Calculations on amorphous SiN (atomic ratio Si:N = 48:52, ρ = 2.539 g/cm³) with r2SCAN+rVV10 (remark: a learned potential made the glass) yield a Cahill-Pohl lower limit to the thermal conductivity at room temperature of 1.4 W/m·K, a κ_min (Cahill-Pohl, high-T limit) of 2.0 W/m·K, a longitudinal wave velocity of 9.05 km/s and a transverse sound velocity of 5.45 km/s. Calculations on amorphous indium zinc gallium oxide (In0.6Zn0.27Ga0.13O1.365) with r2SCAN+rVV10 (remark: a learned potential made the glass) yield a Cahill-Pohl lower limit to the thermal conductivity at room temperature of 0.90 W/m·K, a κ_min (Cahill-Pohl, high-T limit) of 1.0 W/m·K, a longitudinal wave velocity of 5.01 km/s and a transverse sound velocity of 2.50 km/s. Calculations on amorphous ZnGeInOx (Zn:Ge:In = 50:30:20) with r2SCAN+rVV10 (remark: a learned potential made the glass) yield a Cahill-Pohl lower limit to the thermal conductivity at room temperature of 0.89 W/m·K, a κ_min (Cahill-Pohl, high-T limit) of 0.98 W/m·K, a longitudinal wave velocity of 4.84 km/s and a transverse sound velocity of 2.44 km/s. With r2SCAN+rVV10, we obtain for amorphous In-Zn-O (cation ratio In:Zn = 80:20) (remark: a learned potential made the glass) a Cahill-Pohl lower limit to the thermal conductivity at room temperature of 0.91 W/m·K, a κ_min (Cahill-Pohl, high-T limit) of 1.0 W/m·K, a longitudinal wave velocity of 5.07 km/s and a transverse sound velocity of 2.52 km/s. Calculations on amorphous Ge–Te–Se–S (40 at.% Ge, 21 at.% Te, 18 at.% Se and 21 at.% S) with r2SCAN+rVV10 (remark: a learned potential made the glass; its conductivities tend to be high) yield a Cahill-Pohl lower limit to the thermal conductivity at room temperature of 0.33 W/m·K, a κ_min (Cahill-Pohl, high-T limit) of 0.34 W/m·K, a longitudinal wave velocity of 2.69 km/s and a transverse sound velocity of 1.48 km/s. With r2SCAN+rVV10, we obtain for amorphous Zr45Sc29Ta19Mg7 oxide (remark: a learned potential made the glass) a Cahill-Pohl lower limit to the thermal conductivity at room temperature of 1.1 W/m·K, a κ_min (Cahill-Pohl, high-T limit) of 1.3 W/m·K, a longitudinal wave velocity of 5.87 km/s and a transverse sound velocity of 3.07 km/s. Calculations on amorphous As–Se (32 at.% As and 68 at.% Se) with r2SCAN+rVV10 (remark: a learned potential made the glass; its conductivities tend to be high) yield a Cahill-Pohl lower limit to the thermal conductivity at room temperature of 0.25 W/m·K, a κ_min (Cahill-Pohl, high-T limit) of 0.25 W/m·K, a longitudinal wave velocity of 2.11 km/s and a transverse sound velocity of 1.10 km/s. With r2SCAN+rVV10, we obtain for amorphous HfLaTiOx (Hf:La:Ti = 58:21:21) (remark: a learned potential made the glass) a Cahill-Pohl lower limit to the thermal conductivity at room temperature of 0.86 W/m·K, a κ_min (Cahill-Pohl, high-T limit) of 0.95 W/m·K, a longitudinal wave velocity of 4.74 km/s and a transverse sound velocity of 2.36 km/s.